Calculated properties

largely disordered Ru3Ba/a-HfO2 gate stack / r²SCAN (remark: a learned potential made the glass; this method failed its lab check) / effective work function 3.619 eV
crystalline Ta3Al/a-ZrO2 gate stack, with 7 interfacial O atoms per nm² / r²SCAN (remark: a learned potential made the glass; this method failed its lab check) / effective work function 3.704 eV
Mo3In/a-Al2O3 gate stack / r²SCAN (remark: a learned potential made the glass; this method failed a lab check: effective work function on HfO₂) / effective work function 4.069 eV
crystalline Ru3Ta on amorphous Al2O3 with 2 O/nm² between them / r²SCAN (remark: a learned potential made the glass; this method failed its lab check) / effective work function 4.688 eV
Ga3Ag/a-SiO2 gate stack / r²SCAN (remark: a learned potential made the glass) / effective work function 4.09 eV / work function of the parted electrode 4.24 eV / unrelaxed work of separation 0.112 J/m²
CdTi/a-SiO2 gate stack / r²SCAN (remark: a learned potential made the glass) / effective work function 3.83 eV / work function of the parted electrode 3.86 eV / unrelaxed work of separation 0.346 J/m²